| Compound | Space group | Functional | Largest harvesting figure e31,f²/ε [GPa] | Hydrostatic piezoelectric coefficient [pC/N] | Largest piezoelectric shear coefficient [pC/N] | Largest coupling of a shear thickness vibration [%] |
|---|---|---|---|---|---|---|
| potassium iodide | P6_3/mmc | a symmetry test for piezoelectricity | 0.0 | 0.0 | 0.0 | 0.0 |